{"formula": "thulium aluminum oxide Tm5Al2O2", "sg": "Imma, orthorhombic", "xc": "DFT (r2SCAN)", "phonon-limited resistivity at 300 K along the best direction in r2SCAN, with any correction for spin-orbit coupling [μΩ cm]": 70.89}
{"formula": "titanium molybdenum carbide Ti3Mo4C7", "sg": "R-3m, rhombohedral", "case": "spin-orbit: if heavy", "xc": "DFT (r2SCAN)", "phonon-limited resistivity at 300 K along the best direction in r2SCAN, with any correction for spin-orbit coupling [μΩ cm]": 46.28, "ratio of the highest to the lowest resistivity by direction in r2SCAN, with any correction for spin-orbit coupling": 8.71, "phonon-limited resistivity at 77 K by Ziman's formula in r2SCAN, with any correction for spin-orbit coupling [μΩ cm]": 4.46, "rise of the phonon-limited resistivity with temperature at 300 K [% per K]": 0.469, "Drude lifetime of the electrons at 300 K in r2SCAN, with any correction for spin-orbit coupling [fs]": 18.2, "plasma energy in r2SCAN, with any correction for spin-orbit coupling [eV]": 2.02}